Simulation summary

rev-vdW-DF2 predicts that GaNdO4Sr (#33) has a conventional cell volume (Z = 4) of 371.8 Å³.